Simulation summary

Formula & Space group & Functional & Remark & Result \\
\hline
ScIrAs & P$\bar{6}$2m, #189 & DFT-LDA & - & unit cell volume (9 atoms) 143.0 Å³ \\
Nb$_{2}$AgCu$_{3}$ & P3m1, #156 & SevenNet-0 (machine-learned potential) & - & unit cell volume (6 atoms) 92.94 Å³ \\
rubidium lead tribromide (RbPbBr$_{3}$) & P$\bar{1}$, #2 & r2SCAN+rVV10 & - & volume of the unit cell 746.2 Å³; number of atoms in the cell 20; volume per atom 37.31 Å³ \\
monoclinic Li3LuAs2 & C2/m, no. 12 & WC & - & cell volume V (Z = 2) 200.2 Å³; volume per atom 16.69 Å³ \\
MoSi2-type AlAu2 & I4/mmm & SevenNet-l3i5 (machine-learned potential) & - & volume of the conventional unit cell (6 atoms) 101.5 Å³ \\
BaMg$_{2}$S$_{3}$ & P$\bar{3}$m1, #164 & OFR2 & - & unit-cell volume 128.5 Å³; number of formula units Z 1 \\
alpha-SnO & P4/nmm & DFT-LDA & - & unit cell volume (Z = 2) 66.72 Å³ \\
CsNa$_{2}$InCl$_{6}$ & R3, #146 & PET-OMat-S (machine-learned potential) & - & unit cell volume (hexagonal axes, Z = 3) 909.6 Å³ \\
PbZnTe$_{2}$ & R$\bar{3}$m, #166 & PBE+SOC & - & volume of the unit cell (hexagonal axes) 357.3 Å³; number of atoms in the cell 12; volume per atom 29.77 Å³ \\
Rb$_{2}$AuF & R$\bar{3}$m, #166 & SCAN & - & cell volume V (hexagonal axes, 12 atoms) 358.0 Å³; volume per atom 29.83 Å³ \\
Tl$_{3}$OI & P6$_{3}$/mmc, #194 & r2SCAN+rVV10 & - & unit-cell volume (10 atoms) 285.2 Å³ \\
RbAsSe$_{3}$ & Immm, #71 & HSE06 hybrid DFT & - & volume of the conventional unit cell 695.7 Å³; number of formula units Z 4; volume per atom 34.78 Å³ \\
CsGeH3 & Pnma & r2SCAN meta-GGA & - & unit cell volume (Z = 4) 433.6 Å³ \\
Pd$_{10}$CdGaAs$_{2}$ & Pmmm, #47 & DFT (PBEsol) & - & cell volume V 216.3 Å³; number of formula units Z 1 \\
SiH$_{2}$Cl$_{2}$ & Cmcm, #63 & r2SCAN+D4 & - & volume of the unit cell (20 atoms) 418.0 Å³; volume per atom 20.90 Å³ \\
HfTaGe & I4/mmm, #139 & GAM & - & unit-cell volume (Z = 4) 218.3 Å³; volume per atom 18.19 Å³ \\
La$_{2}$Mg$_{4}$NiRh & Amm2, #38 & r2SCAN meta-GGA & - & unit-cell volume (16 atoms) 362.6 Å³ \\
ZrAu$_{2}$ & I4/mmm, #139 & DFT (PBE) & - & unit-cell volume 114.3 Å³; number of atoms in the cell 6 \\
Hf3Te2 & I4/mmm & r2SCAN+D4 & - & volume of the conventional unit cell (10 atoms) 251.8 Å³; volume per atom 25.18 Å³ \\
CaMn(CO$_{3}$)$_{2}$ & P$\bar{3}$, #147 & r2SCAN+U & - & unit cell volume (10 atoms) 125.9 Å³ \\
Ca2LuPt7P3 & I-4m2 & DFT (PBEsol) & - & cell volume 442.7 Å³; number of formula units Z 2 \\
In$_{4}$NP$_{2}$Bi & Pmm2, #25 & PET-OMAD-S (machine-learned potential) & - & unit cell volume (Z = 1) 200.1 Å³ \\
MnP-type PtGe & Pnma & revPBE+D3 & - & cell volume (Z = 4) 127.9 Å³; volume per atom 15.99 Å³ \\
Co$_{2}$MnGe & Fm$\bar{3}$m, #225 & rVV10 & - & unit cell volume 191.2 Å³; number of formula units Z 4 \\
PtAgCu$_{2}$ & Pmm2, #25 & PET-OMat-S (machine-learned potential) & - & cell volume V 58.02 Å³; number of formula units Z 1 \\
Pt$_{5}$Ag$_{3}$ & Amm2, #38 & DFT (PBEsol) & - & unit cell volume 247.9 Å³; number of atoms in the cell 16 \\
SrCrF$_{6}$ & R$\bar{3}$m, #166 & r2SCAN meta-GGA & - & volume of the conventional unit cell (hexagonal axes) 298.9 Å³; number of atoms in the cell 24 \\
cubic perovskite lead metastannate & Pm$\bar{3}$m, #221 & DFT-LDA & - & unit cell volume 66.90 Å³; number of atoms in the cell 5 \\
Cs$_{2}$CdGe$_{3}$Se$_{8}$ & P2$_{1}$2$_{1}$2$_{1}$, #19 & B3LYP & it relaxed far from the starting structure & cell volume (Z = 4) 2148 Å³ \\
Ta$_{2}$ZrN$_{3}$ & P$\bar{6}$m2, #187 & DFT (PBE) & - & volume of the unit cell 137.2 Å³; number of atoms in the cell 12; volume per atom 11.43 Å³ \\
hexagonal TmRh6Si4 & P-6m2, no. 187 & r2SCAN meta-GGA & - & unit cell volume (Z = 1) 156.9 Å³; volume per atom 14.26 Å³ \\
tetragonal K2BaPtO4 & I-4m2, no. 119 & DFT (PBEsol) & - & volume of the conventional unit cell 272.0 Å³; number of atoms in the cell 16 \\